DFT results

r2SCAN gives Ru5 V3 in Cmmm, no. 65 a minimum V–Ru interatomic distance of 2.47 angstrom and a Ru–Ru nearest-neighbor distance of 2.62 angstrom.

r2SCAN+rVV10 gives Mn1 Sn2 Te3 in Pnma, no. 62 an electron effective mass m* of 1.10 m_e.

r2SCAN+rVV10 with HSE06 band edges predicts that the Mg_Zn defect in Mg1 Te3 Zn2 in Cc, no. 9 (4a site at x = 0.0, y = 0.25, z = 0.5, growth conditions giving the lowest defect formation energy) has an energy of formation for net charge 0 with the electron chemical potential at the VBM of 0.05 eV.

HSE06 gives B1 Ga1 P2 in I-42d, no. 122 a calculated direct gap E_g^dir of 1.77 eV.

MACE-MPA-0 (machine-learned potential) gives Cd2 Hg2 Se1 Te3 in P3m1, no. 156 a G_H of 12.18 GPa, a polycrystalline Young's modulus (Hill) of 32.72 GPa, a C11 of 53.61 GPa, a C12 of 31.25 GPa, a C13 of 21.09 GPa and a C33 of 58.27 GPa.

r2SCAN with HSE06 band edges gives Be vacancy in ZnBe3Te4 in P-43m (in the growth that favours it most) a formation energy (E_F = E_g/2) of 0.15 eV.

r2SCAN gives a (101)-oriented Ca4 S5 Y1 surface in I4/mmm, no. 139 (terminated by a half-occupied layer of S, with Ca, S, Ca, S and Y beneath) a surface relaxation Δz of the outer S atoms (relative to the slab center, outward positive) of -0.14 angstrom.

r2SCAN gives B2 GdAu a slope of ln(magnetic moment) vs. ln(volume) of 0.03 and a bulk modulus under hydrostatic loading of 88.9 GPa.

r2SCAN predicts that Cu1 O8 W2 Y1 in P-1, no. 2 has an E above hull of 21 meV/atom, a crystal binding energy relative to isolated atoms of 6.35 eV per atom, a crystal density of 6.97 g/cm3 and an energy of formation including the spin-orbit interaction of -2.448 eV per atom.

r2SCAN+rVV10 predicts that Br1 La2 Tc2 in P6_3/mmc, no. 194 has an avg. Bader vol. (La) of 24.3 Å3, an avg. Bader vol. (Tc) of 23.6 Å3 and an avg. Bader vol. (Br) of 35.4 Å3.

r2SCAN+rVV10 gives Se1 Si1 Ta1 in P4/nmm, no. 129 a (ρλ)_max (worst transport axis) of 85.4 ×10⁻¹⁶ Ω m².

r2SCAN gives Ag3ZnAl6 in P-3m1 a density of electronic states at ε_F of 0.27 per eV per atom.

PBEsol+D3(BJ) predicts that SrGa2 in P6/mmm (+1.5% uniaxial strain along [1-100]) has a lowest optical-branch frequency at the BZ center (negative for an imaginary mode) of 73.80 cm-1.

r2SCAN predicts that Al9 Fe2 in P2_1/c, no. 14 has a saturation magnetisation μ_0M_s of 0.062 T and a spin polarisation at the Fermi level of -18 %.

r2SCAN+rVV10 predicts that F-43m beryllium sulfide (111)B grown on P6_3/mmc Al5C3N (0001) has an ideal work of separation of 2.10 J m⁻², a shortest nearest-neighbour distance across the interface of 1.80 angstrom and an interface dipole of 1.11 eV.

HSE06 predicts that Cu1 La1 Lu2 in P4mm, no. 99 has a lowest optical-branch frequency at the BZ center (negative for an imaginary mode) of 59.79 cm-1.